{"compound": "Fr2CuTaS4", "space_group": "C2", "method": "r2SCAN+rVV10", "theoretical density [g/cm³]": 5.45}